{"compound": "Na2CdBr4", "space_group": "Cmmm", "method": "DFT-r2SCAN", "volume of the conventional unit cell [Å³]": 406.9, "number of formula units Z": 2}